Calculated properties

formula  space group  functional  result
Rb₂AgYbCl₆  Fm3̄m, cubic  r2SCAN+rVV10  density of states effective mass for electrons 5.4 m_0; conduction-band effective DOS at 300 K 3.2e+20 cm^-3; separation between the lowest conduction band and the next one of the same spin 4.11 eV; valence-band hole effective mass 1.1 m_0; valence-band density-of-states effective mass 5.6 m_0; effective density of states in the valence band at 300 K 3.3e+20 cm^-3
C₁₂H₁₀CuN₂O₆  Cc, monoclinic  r2SCAN+rVV10  density of states effective mass for electrons 11 m_0; conduction-band effective DOS at 300 K 9e+20 cm^-3; separation between the lowest conduction band and the next one of the same spin 1.40 eV; valence-band hole effective mass 2.3 m_0; valence-band density-of-states effective mass 4.7 m_0; effective density of states in the valence band at 300 K 2.6e+20 cm^-3
NaLiZnH₄  Cmcm, orthorhombic  DFT-r2SCAN  density of states effective mass for electrons 0.91 m_0; conduction-band effective DOS at 300 K 2.2e+19 cm^-3; energy distance from the lowest conduction band to the next 0.19 eV; valence-band hole effective mass 1.4 m_0; valence-band density-of-states effective mass 1.8 m_0; effective density of states in the valence band at 300 K 6.1e+19 cm^-3
Hg3In4Cl4  Amm2  r2SCAN+rVV10  density of states effective mass for electrons 0.59 m_0; conduction-band effective DOS at 300 K 1.1e+19 cm^-3; energy distance from the lowest conduction band to the next 0.60 eV; valence-band hole effective mass 0.67 m_0; valence-band density-of-states effective mass 1.7 m_0; effective density of states in the valence band at 300 K 5.5e+19 cm^-3
ordered AlAs₀.₅P₀.₅  I4̄2d, tetragonal  DFT-r2SCAN  density of states effective mass for electrons 0.71 m_0; conduction-band effective DOS at 300 K 1.5e+19 cm^-3; energy distance from the lowest conduction band to the next 0.00 eV; valence-band hole effective mass 0.57 m_0; valence-band density-of-states effective mass 1.7 m_0; effective density of states in the valence band at 300 K 5.8e+19 cm^-3
Sr2BiAlSe5  Cmc21  r2SCAN+rVV10  density of states effective mass for electrons 2.0 m_0; conduction-band effective DOS at 300 K 7.1e+19 cm^-3; energy distance from the lowest conduction band to the next 0.00 eV; valence-band hole effective mass 0.85 m_0; valence-band density-of-states effective mass 1.4 m_0; effective density of states in the valence band at 300 K 4.2e+19 cm^-3
ordered Ge₀.₅Si₀.₅O₂  I4̄, tetragonal  DFT-r2SCAN  density of states effective mass for electrons 0.54 m_0; conduction-band effective DOS at 300 K 9.9e+18 cm^-3; energy distance from the lowest conduction band to the next 3.78 eV; valence-band hole effective mass 14 m_0; valence-band density-of-states effective mass 33 m_0; effective density of states in the valence band at 300 K 4.8e+21 cm^-3
TeO₂  Pmc2₁, orthorhombic  r2SCAN+rVV10  density of states effective mass for electrons 2.2 m_0; conduction-band effective DOS at 300 K 8e+19 cm^-3; energy distance from the lowest conduction band to the next 0.00 eV; valence-band hole effective mass 1.2 m_0; valence-band density-of-states effective mass 2.5 m_0; effective density of states in the valence band at 300 K 1e+20 cm^-3
Na₃In₃HfS₈  R3̄m, rhombohedral  DFT-r2SCAN  density of states effective mass for electrons 1.1 m_0; conduction-band effective DOS at 300 K 2.7e+19 cm^-3; energy distance from the lowest conduction band to the next 0.00 eV; valence-band hole effective mass 1.1 m_0; valence-band density-of-states effective mass 6.9 m_0; effective density of states in the valence band at 300 K 4.6e+20 cm^-3
RuO₂F  Pnna, orthorhombic  DFT-r2SCAN  density of states effective mass for electrons 10 m_0; conduction-band effective DOS at 300 K 7.9e+20 cm^-3; separation between the lowest conduction band and the next one of the same spin 0.00 eV; valence-band hole effective mass 3.3 m_0; valence-band density-of-states effective mass 8.2 m_0; effective density of states in the valence band at 300 K 5.8e+20 cm^-3
Ac3CmZr4O14  R-3m  DFT-r2SCAN  density of states effective mass for electrons 0.52 m_0; conduction-band effective DOS at 300 K 9.3e+18 cm^-3; separation between the lowest conduction band and the next one of the same spin 0.20 eV; E_CBM(opposite spin) − E_CBM 0.10 eV; valence-band hole effective mass 9.6 m_0; valence-band density-of-states effective mass 9.9 m_0
C6H6N2O3  P-1  r2SCAN+rVV10  density of states effective mass for electrons 7.2 m_0; conduction-band effective DOS at 300 K 4.8e+20 cm^-3; energy distance from the lowest conduction band to the next 0.28 eV; valence-band hole effective mass 18 m_0; valence-band density-of-states effective mass 15 m_0; effective density of states in the valence band at 300 K 1.4e+21 cm^-3
Li₂PaSnCl₈  P1̄, triclinic  r2SCAN+rVV10  density of states effective mass for electrons 11 m_0; conduction-band effective DOS at 300 K 8.7e+20 cm^-3; separation between the lowest conduction band and the next one of the same spin 0.07 eV; E_CBM(opposite spin) − E_CBM 0.31 eV; valence-band density-of-states effective mass 20 m_0; effective density of states in the valence band at 300 K 2.3e+21 cm^-3
Cs4Pr3BiS8  R-3m  r2SCAN+rVV10  density of states effective mass for electrons 0.95 m_0; conduction-band effective DOS at 300 K 2.3e+19 cm^-3; energy distance from the lowest conduction band to the next 0.00 eV; valence-band hole effective mass 1.4 m_0; valence-band density-of-states effective mass 4.9 m_0; effective density of states in the valence band at 300 K 2.7e+20 cm^-3
BaMg₂N₂  P3̄m1, trigonal  DFT-r2SCAN  density of states effective mass for electrons 1.4 m_0; conduction-band effective DOS at 300 K 4.2e+19 cm^-3; energy distance from the lowest conduction band to the next 3.43 eV; valence-band hole effective mass 1.0 m_0; valence-band density-of-states effective mass 1.5 m_0; effective density of states in the valence band at 300 K 4.7e+19 cm^-3
MgCd2(PO4)2  P-1  DFT-r2SCAN  density of states effective mass for electrons 0.44 m_0; conduction-band effective DOS at 300 K 7.4e+18 cm^-3; energy distance from the lowest conduction band to the next 2.46 eV; valence-band hole effective mass 4.9 m_0; valence-band density-of-states effective mass 10 m_0; effective density of states in the valence band at 300 K 8.3e+20 cm^-3
Li4Pm3TmTe8  R-3m  r2SCAN+rVV10  density of states effective mass for electrons 0.62 m_0; conduction-band effective DOS at 300 K 1.2e+19 cm^-3; energy distance from the lowest conduction band to the next 0.03 eV; valence-band hole effective mass 0.54 m_0; valence-band density-of-states effective mass 1.2 m_0; effective density of states in the valence band at 300 K 3.3e+19 cm^-3
NaFe₃(SO₄)₂(OH)₆  C2, monoclinic  r2SCAN+U  density of states effective mass for electrons 19 m_0; conduction-band effective DOS at 300 K 2.1e+21 cm^-3; separation between the lowest conduction band and the next one of the same spin 0.00 eV; valence-band hole effective mass 7.0 m_0; valence-band density-of-states effective mass 6.9 m_0; effective density of states in the valence band at 300 K 4.5e+20 cm^-3
ZnNiFe₄O₈  R3m, rhombohedral  r2SCAN+U  density of states effective mass for electrons 3.1 m_0; conduction-band effective DOS at 300 K 1.4e+20 cm^-3; separation between the lowest conduction band and the next one of the same spin 0.00 eV; E_CBM(opposite spin) − E_CBM 0.47 eV; valence-band hole effective mass 7.2 m_0; valence-band density-of-states effective mass 15 m_0
Ba2YScS5  Cmc21  r2SCAN+rVV10  density of states effective mass for electrons 0.59 m_0; conduction-band effective DOS at 300 K 1.1e+19 cm^-3; energy distance from the lowest conduction band to the next 0.66 eV; valence-band hole effective mass 0.89 m_0; valence-band density-of-states effective mass 1.0 m_0; effective density of states in the valence band at 300 K 2.6e+19 cm^-3
Ca₂ZnMoO₆  P2₁/c, monoclinic  DFT-r2SCAN  density of states effective mass for electrons 3.4 m_0; conduction-band effective DOS at 300 K 1.5e+20 cm^-3; energy distance from the lowest conduction band to the next 0.00 eV; valence-band hole effective mass 2.3 m_0; valence-band density-of-states effective mass 3.3 m_0; effective density of states in the valence band at 300 K 1.5e+20 cm^-3
Rb6MgF8  Fm-3m  DFT-r2SCAN  density of states effective mass for electrons 0.66 m_0; conduction-band effective DOS at 300 K 1.3e+19 cm^-3; energy distance from the lowest conduction band to the next 2.52 eV; valence-band hole effective mass 5.7 m_0; valence-band density-of-states effective mass 17 m_0; effective density of states in the valence band at 300 K 1.8e+21 cm^-3
CeCuBr6  C2/m  r2SCAN+rVV10  density of states effective mass for electrons 8.2 m_0; conduction-band effective DOS at 300 K 5.9e+20 cm^-3; separation between the lowest conduction band and the next one of the same spin 0.28 eV; valence-band hole effective mass 5.7 m_0; valence-band density-of-states effective mass 9.6 m_0; effective density of states in the valence band at 300 K 7.4e+20 cm^-3
C₈H₁₃N₃O₅  P2₁, monoclinic  r2SCAN+rVV10  density of states effective mass for electrons 6.8 m_0; conduction-band effective DOS at 300 K 4.4e+20 cm^-3; energy distance from the lowest conduction band to the next 0.00 eV; valence-band hole effective mass 15 m_0; valence-band density-of-states effective mass 11 m_0; effective density of states in the valence band at 300 K 9.1e+20 cm^-3
Tl₂CaO₂  R3̄m, rhombohedral  r2SCAN+rVV10  density of states effective mass for electrons 2.2 m_0; conduction-band effective DOS at 300 K 8.2e+19 cm^-3; energy distance from the lowest conduction band to the next 0.50 eV; valence-band hole effective mass 0.87 m_0; valence-band density-of-states effective mass 4.7 m_0; effective density of states in the valence band at 300 K 2.6e+20 cm^-3
SnRuIrO6  P42nm  DFT-r2SCAN  density of states effective mass for electrons 6.2 m_0; conduction-band effective DOS at 300 K 3.9e+20 cm^-3; separation between the lowest conduction band and the next one of the same spin 0.00 eV; E_CBM(opposite spin) − E_CBM 0.06 eV; valence-band hole effective mass 2.2 m_0; valence-band density-of-states effective mass 3.7 m_0
CaVF₅  C2/c, monoclinic  r2SCAN+U  density of states effective mass for electrons 19 m_0; conduction-band effective DOS at 300 K 2.1e+21 cm^-3; separation between the lowest conduction band and the next one of the same spin 1.17 eV; valence-band density-of-states effective mass 39 m_0; effective density of states in the valence band at 300 K 6.1e+21 cm^-3; splitting between the top valence band and the next same-spin band 0.29 eV
Cs₂Zr₇CCl₁₈  R3̄, rhombohedral  r2SCAN+rVV10  density of states effective mass for electrons 7.3 m_0; conduction-band effective DOS at 300 K 5e+20 cm^-3; separation between the lowest conduction band and the next one of the same spin 0.20 eV; valence-band hole effective mass 17 m_0; valence-band density-of-states effective mass 7.6 m_0; effective density of states in the valence band at 300 K 5.3e+20 cm^-3
C₁₀H₇Br₂NO₃S  P1̄, triclinic  r2SCAN+rVV10  density of states effective mass for electrons 6.4 m_0; conduction-band effective DOS at 300 K 4.1e+20 cm^-3; energy distance from the lowest conduction band to the next 0.02 eV; valence-band hole effective mass 5.6 m_0; valence-band density-of-states effective mass 7.1 m_0; effective density of states in the valence band at 300 K 4.7e+20 cm^-3
Na₂CaV₄O₁₂  P4/nbm, tetragonal  DFT-r2SCAN  density of states effective mass for electrons 21 m_0; conduction-band effective DOS at 300 K 2.4e+21 cm^-3; energy distance from the lowest conduction band to the next 0.00 eV; valence-band hole effective mass 4.4 m_0; valence-band density-of-states effective mass 5.1 m_0; effective density of states in the valence band at 300 K 2.9e+20 cm^-3
Sm₃GaO₆  Cmc2₁, orthorhombic  DFT-r2SCAN  density of states effective mass for electrons 0.48 m_0; conduction-band effective DOS at 300 K 8.2e+18 cm^-3; energy distance from the lowest conduction band to the next 0.81 eV; valence-band hole effective mass 2.2 m_0; valence-band density-of-states effective mass 3.7 m_0; effective density of states in the valence band at 300 K 1.8e+20 cm^-3
Cs₃PuO₄(OH)₂·3H₂O  C2/c, monoclinic  DFT-r2SCAN  density of states effective mass for electrons 19 m_0; conduction-band effective DOS at 300 K 2e+21 cm^-3; separation between the lowest conduction band and the next one of the same spin 0.00 eV; E_CBM(opposite spin) − E_CBM 0.07 eV; valence-band density-of-states effective mass 26 m_0; effective density of states in the valence band at 300 K 3.2e+21 cm^-3